r2SCAN+rVV10 predicts that Mg3Cd in P63/mmc has a volume of the unit cell (8 atoms) of 168.6 Å³.

DFT (r2SCAN) predicts that BeSe2 in Pnnm has a cell volume of 106.9 Å³, a number of atoms in the cell of 6 and a volume per atom of 17.81 Å³.

DFT (r2SCAN) gives Sr3Rh4Ge4 in I-43m a volume of the conventional unit cell (Z = 2) of 457.6 Å³ and a volume per atom of 20.80 Å³.

DFT (r2SCAN) predicts that α-cristobalite GeO2 in P41212 has a unit cell volume (Z = 4) of 176.6 Å³.

DFT (PBEsol) gives CeMg in #221 a unit cell volume of 53.58 Å³, a number of atoms in the cell of 2 and a volume per atom of 26.79 Å³.

PET-OMat-S (machine-learned potential) gives MgIn2SeSTe2 in P1 a unit cell volume of 227.2 Å³ and a number of formula units Z of 1.

SevenNet-l3i5 (machine-learned potential) predicts that Co2FeSi in #221 has a cell volume of 179.5 Å³ and a number of atoms in the cell of 16.

r2SCAN+rVV10 gives Cl3HfN3Ti2 in #59 a volume of the unit cell (18 atoms) of 316.1 Å³.

r2SCAN+rVV10 gives CdFrNdPo3 in #63 a unit cell volume (24 atoms) of 987.6 Å³ and a volume per atom of 41.15 Å³.

DFT (r2SCAN) gives Ag3In in #164 a volume of the conventional unit cell (Z = 1) of 75.50 Å³.

DFT (r2SCAN) gives Y2Pt4In3 in P-3m1 a unit-cell volume (9 atoms) of 184.6 Å³ and a volume per atom of 20.52 Å³.

DFT (r2SCAN) gives IrZn3 in #139 a unit cell volume of 108.6 Å³ and a number of formula units Z of 2.

DFT (PBE) gives Cl2CrO2 in #42 a cell volume of 654.2 Å³ and a number of atoms in the cell of 20.

rigid-ion Morse (force field) predicts that BaSr5ZrO8 in Immm has a conventional cell volume (Z = 2) of 548.1 Å³.

r2SCAN+rVV10 predicts that Ge2Se5 in #92 has a volume of the conventional unit cell of 836.4 Å³ and a number of atoms in the cell of 28.

DFT (PBE) gives BHS in #198 a conventional cell volume (12 atoms) of 133.4 Å³ and a volume per atom of 11.12 Å³.

mBEEF gives CuHfRhZn in #119 a volume of the conventional unit cell (8 atoms) of 117.1 Å³.

DFT (r2SCAN) gives GeVZn in #129 a volume of the unit cell (6 atoms) of 89.40 Å³ and a volume per atom of 14.90 Å³.

DFT (PBEsol) predicts that Ag4InMg5 in #123 has a volume of the unit cell of 186.7 Å³ and a number of formula units Z of 1.

DFT (r2SCAN) gives pyrite FeS2 in Pa-3 a conventional cell volume (Z = 4) of 157.7 Å³ and a volume per atom of 13.14 Å³.

DFT (r2SCAN) predicts that Ge2N4Si in #6 has a volume of the unit cell (Z = 2) of 163.1 Å³ and a volume per atom of 11.65 Å³.

DFT (PBE) gives La4Co3O10 in I4/mmm a volume of the unit cell of 410.7 Å³ and a number of formula units Z of 2.

DFT (PBEsol) predicts that Bi2CsRbZn2 in #164 has a unit cell volume of 220.0 Å³ and a number of formula units Z of 1.

DFT (PBEsol) predicts that FeNiCu2 in P4mm has a conventional cell volume (Z = 1) of 44.20 Å³.

DFT (r2SCAN) predicts that Al3CaCu2 in #191 has a unit cell volume of 101.6 Å³ and a number of formula units Z of 1.

r2SCAN+rVV10 predicts that VS2 in P-3m1 has a volume of the conventional unit cell of 51.26 Å³ and a number of formula units Z of 1.

PET-MAD-S 1.6 (machine-learned potential) gives AlGaGe2Pt2 in #115 a cell volume (6 atoms) of 104.6 Å³.

DFT (r2SCAN) predicts that H3LiO6Si2 in #43 has a unit-cell volume (192 atoms) of 1902 Å³ and a volume per atom of 9.907 Å³.

HSE06+D3(BJ) predicts that Hf2InN2 in P2/m has a unit cell volume of 156.6 Å³ and a number of atoms in the cell of 10.

optPBE-vdW predicts that CuPdSn8 in #21 has a volume of the unit cell of 505.9 Å³ and a number of formula units Z of 2.

DFT (r2SCAN) predicts that AsBaMnNiSb in #20 has a cell volume V of 471.8 Å³ and a number of formula units Z of 4.

DFT (r2SCAN) predicts that O5RuTa in #10 has a volume of the conventional unit cell of 164.6 Å³, a number of atoms in the cell of 14 and a volume per atom of 11.76 Å³.